Simulation summary

Crystal	Space group	Method	Lattice parameter along the a axis [Å]	Lattice constant c [Å]	Density ρ [g cm⁻³]	Average nearest-neighbor distance [Å]	Mean nearest-neighbour (NN) distance of boron for a coordination number of 6 [Å]
ScRh2NiB	P4/mmm	r²SCAN	4.103	3.864	8.177	2.157	2.012